Simulation summary

1. α-tungsten disilicide, -1.5% biaxial strain in the (001) plane, other dimensions held: PET-OMat-S (machine-learned potential) lowest optical phonon at the zone centre (negative if imaginary) 273.9 cm⁻¹
2. AlCoIrTi (Pmmm): PET-OMat-S (machine-learned potential) lowest optical phonon at the zone centre (negative if imaginary) 138.0 cm⁻¹
3. CoRuSi2Zr (I-4m2): SevenNet-0 (machine-learned potential) lowest optical phonon at the zone centre (negative if imaginary) 122.8 cm⁻¹
4. AlPO4 (aluminum phosphate) (I-4), at 4 GPa: DFT-PBEsol lowest optical phonon at the zone centre (negative if imaginary) 166.3 cm⁻¹, mean lattice thermal conductivity at 300 K 9.085 W/(m K), lattice thermal conductivity across the c axis at 300 K 9.593 W/(m K), lattice thermal conductivity along the c axis at 300 K 8.070 W/(m K), mean lattice thermal conductivity at 300 K with a single isotope of each element 9.089 W/(m K)
5. NaS4I (I41/amd): DFT-PBEsol lowest optical phonon at the zone centre (negative if imaginary) -126.2 cm⁻¹
6. Ta2PtAl5 (P4/mmm): EAM (force field) (remark: doubtful: it relaxed to a cell whose proportions differ from the given one's by over 8%) lowest optical phonon at the zone centre (negative if imaginary) 54.62 cm⁻¹
7. rocksalt hafnium nitride, +0.8% uniaxial strain along [110]: DFT-PBEsol lowest optical phonon at the zone centre (negative if imaginary) 496.7 cm⁻¹, electron-phonon coupling constant λ 0.727, electrons' mean free path at 300 K 5.955 nm
8. Li3Sb (lithium antimonide) (Fm-3m): DFT-PBEsol lowest optical phonon at the zone centre (negative if imaginary) 179.2 cm⁻¹
9. cubic Laves phase Au2Na: DFT (LDA) lowest optical phonon at the zone centre (negative if imaginary) 56.29 cm⁻¹
10. CaBrCl (calcium bromide chloride) (P2/m), +2.4% biaxial strain in the (001) plane: DFT-PBEsol lowest optical phonon at the zone centre (negative if imaginary) 28.01 cm⁻¹, mean electronic relative permittivity 3.069, long-wavelength refractive index (mean over directions) 1.752
11. wurtzite lithium iodide: DFT-PBEsol lowest optical phonon at the zone centre (negative if imaginary) 29.07 cm⁻¹
12. C4Nb2TaTi (I-4m2): DFT-r2SCAN lowest optical phonon at the zone centre (negative if imaginary) 148.7 cm⁻¹
13. NNbZr (P3m1): DFT-PBEsol lowest optical phonon at the zone centre (negative if imaginary) 140.8 cm⁻¹, resistivity from phonons at 300 K (in the basal plane) 38.22 μΩ cm, resistivity from phonons at 300 K (along c) 25.73 μΩ cm, electron-phonon coupling constant λ 0.236, electrons' mean free path at 300 K 9.487 nm
14. L12 scandium trialuminide (Pm-3m), at 2.5 GPa: PBE+D2 lowest optical phonon at the zone centre (negative if imaginary) 228.6 cm⁻¹
15. A15 SbV3 (Pm-3n): DFT-PBE lowest optical phonon at the zone centre (negative if imaginary) 103.8 cm⁻¹
16. In3La (Pm-3m): DFT-PBE lowest optical phonon at the zone centre (negative if imaginary) 68.55 cm⁻¹